Computed values

| formula | space group | system | functional | remark | result |
|---|---|---|---|---|---|
| Ta2VSi2C5 | P3m1 | - | OFR2 | - | heat of formation -0.1 eV per atom |
| cubic ordered Hf0.75Zr0.25C | Pm-3m | - | PBEsol | - | mass density 11.35 g/cc; mean NN distance 2.311 Å; unit-cell edge length a 4.621 Å; mean Zr–neighbor distance (6 nearest neighbors) 2.311 Å; mean Hf–neighbor distance (6 nearest neighbors) 2.311 Å |
| monoclinic Cs2Rb3KBr6 | C2/m | - | r2SCAN+rVV10 | - | bromine 4p occupation number per atom 5.8; DOS-weighted average of E − E_VBM over occupied Br 4p states -0.36 eV |
| orthorhombic Y2IrAuIn4 | Amm2 | recoil-free γ-ray resonance absorption by iridium-193 | r2SCAN | - | isomer shift at Ir nuclei with respect to a metallic Ir absorber -0.31 mm/s |
| rhombohedral In4SnS8 | R3m | - | HSE06+SOC | - | thermopower S (undoped, a direction, 900 K) -585 μV K⁻¹; intrinsic Seebeck coefficient along the c axis at 900 K -540 μV K⁻¹ |
| hexagonal Ti2Be17 | P63/mmc | - | r2SCAN | - | interband contribution to ε2 at 0.5 eV 60; interband contribution to ε2 at 0.75 eV 42; interband contribution to ε2 at 1 eV 32; interband contribution to ε2 at 1.25 eV 28; interband contribution to ε2 at 1.5 eV 25; interband contribution to ε2 at 2 eV 18 |
| tetragonal Pd8Pb | I4/mmm | (301) surface plane | r2SCAN | on (301), with the saddle 0.68 eV below the gas | H2S dissociation barrier starting from the gas-phase molecule at the r2SCAN level 0.00 eV |
| orthorhombic Ca2Pd5Pt5 | Pmmm | - | r2SCAN | - | DOS(EF) 0.65 per eV per atom |
| SnSi7 | P-4m2 | - | TASK | - | calculated energy band gap 0.7 eV |
| triclinic Sr2Ru7O18 | P-1 | - | r2SCAN | without LO-TO splitting | highest phonon wavenumber at q = 0 (without LO–TO splitting) 767 cm⁻¹ |
| monoclinic Sc4AsTe2Se | P2/m | - | r2SCAN | - | cell volume per atom 23 Å^3/atom |
| rhombohedral ordered Mg0.8Zn0.2S0.6Se0.4 | R3m | +1% biaxial strain in the (0001) plane | optPBE-vdW | - | cell volume per atom 24 Å^3/atom |
| a-Si0.3333O0.6667 | - | Fe on the Si site, mean over sites | HSE06 | this method missed its lab check; a learned potential made the glass; HSE06 spreads holes too much in silica | vertical CTL (+1 → 0) vs. VBM 1.86 eV; EC − Et, vertical transition +1 → 0 5.64 eV; vertical CTL (0 → -1) vs. VBM 3.86 eV; EC − Et, vertical transition 0 → -1 3.64 eV; vertical CTL (-1 → 0) vs. VBM 1.25 eV; EC − Et, vertical transition -1 → 0 6.24 eV |
| monoclinic GaCl | C2/m | - | r2SCAN+rVV10 | - | valence-band density-of-states effective mass 1.2 m_e; valence-band effective DOS at room temperature 3.4e+19 cm^-3; splitting of the top two valence bands 2.75 eV |
| trigonal HgAlSI | P3m1 | - | rVV10 | - | Debye temperature from elastic wave velocities 158.7 K |
| F-43m CdS(110) grown on R-3 BaSnF6(01-12) | - | - | r2SCAN+rVV10 | - | separation work 0.602 J/m^2; shortest interfacial contact distance 2.16 Å; interface dipole -0.314 eV |